Computed values

SrAgO2 [C2/m, #12] by DFT (LDA) => cell volume V (Z = 4) 233.0 Å³
Ta2NbOs [Fm-3m, #225] by DFT-r2SCAN => cell volume V 266.4 Å³, number of formula units Z 4
KNaYScTe4 [P2/m, #10] by DFT (LDA) => cell volume V (8 atoms) 242.4 Å³
ZnGa2SiP4 [I-42m] by DFT-r2SCAN => cell volume V (16 atoms) 313.2 Å³
C15H10Te2 [P-1, #2] by HSE06+D3 => cell volume V (54 atoms) 668.6 Å³
SnGeSi6 [Pm, #6] by DFT-PBEsol => cell volume V 175.2 Å³, number of formula units Z 1, volume per atom 21.90 Å³
LaCo2Zn5 [Immm] by SevenNet-l3i5 (machine-learned potential) => cell volume V 264.8 Å³, number of atoms in the cell 16, volume per atom 16.55 Å³
tungsten dioxide [P21/c, #14] by DFT (LDA) => cell volume V (12 atoms) 116.4 Å³
In2GaN2As [P3m1] by DFT-PBE => cell volume V 220.2 Å³, number of formula units Z 2
Ni6Si2B [P-62m] by DFT-PBEsol => cell volume V 89.64 Å³, number of atoms in the cell 9
Au4ZrS4 [I-42m, #121] by MACE-MPA-0 (machine-learned potential) => cell volume V 415.5 Å³, number of formula units Z 2
Zr4O [Pm-3m, #221] by r²SCAN+rVV10 => cell volume V 93.48 Å³, number of atoms in the cell 5, volume per atom 18.70 Å³
Hf2TiSiO8 [Pm, #6] by MACE-MPA-0 (machine-learned potential) => cell volume V 137.6 Å³, number of formula units Z 1
LiYbTe2 [Fd-3m] by PET-OMat-S (machine-learned potential) => cell volume V 1801 Å³, number of atoms in the cell 64
ScTi3Sn7SbO16 [C2/m, #12] by DFT-PBEsol => cell volume V (112 atoms) 1711 Å³
rock-salt TiC [Fm-3m] by DFT-PBE => cell volume V (Z = 4) 81.30 Å³
Nb5Ga3 [I4/mcm, #140] by MACE-MPA-0 (a learned potential that was trained on PBE), at its own relaxed structure and not DFT's => cell volume V 543.0 Å³, number of atoms in the cell 32, volume per atom 16.97 Å³
α-cristobalite silicon dioxide [P41212, #92] by non-SCC DFTB (tight binding) => cell volume V 162.2 Å³, number of atoms in the cell 12, volume per atom 13.52 Å³
ScW3N6 [P63/mcm] by DFT-r2SCAN => cell volume V (Z = 4) 408.4 Å³, volume per atom 10.21 Å³
Ca2N2At [C2/c, #15] by DFT-r2SCAN => cell volume V (20 atoms) 424.6 Å³
La2ScAlO6 [P4/mmm, #123] by MACE-MPA-0 (machine-learned potential) => cell volume V 122.9 Å³, number of formula units Z 1, volume per atom 12.29 Å³
MgCoC [P3m1, #156] by DFT-r2SCAN => cell volume V 996.5 Å³, number of formula units Z 24, volume per atom 13.84 Å³
HfSnSe4 [P-3m1, #164] by r²SCAN+rVV10 => cell volume V 155.2 Å³, number of atoms in the cell 6
TiV5 [C2/m, #12] by DFT-PBEsol => cell volume V (Z = 2) 161.9 Å³, volume per atom 13.49 Å³
InGa5B2N8 [R3m] by DFT-HSE06 => cell volume V (hexagonal axes, 48 atoms) 502.4 Å³, volume per atom 10.47 Å³
IrPdZnSn [I-4m2] by DFT-PBEsol => cell volume V (Z = 2) 122.8 Å³
Fe5Ni7 [Cmmm] by DFT-r2SCAN => cell volume V 266.2 Å³, number of atoms in the cell 24
indium [R-3m, #166] by DFT-PBEsol => cell volume V (hexagonal axes, 3 atoms) 78.04 Å³
Mo2W2Se5Te3 [P3m1] by rev-vdW-DF2 => cell volume V 267.0 Å³, number of atoms in the cell 12
HfAlC2 [P4/mmm, #123] by SevenNet-0 (machine-learned potential) => cell volume V (4 atoms) 46.20 Å³
Dy2Co2Pb [P4/mbm, #127] by DFT-PBE => cell volume V 205.3 Å³, number of formula units Z 2, volume per atom 20.53 Å³
Mg2PdAl [P63/mmc, #194] by TPSS => cell volume V 144.9 Å³, number of atoms in the cell 8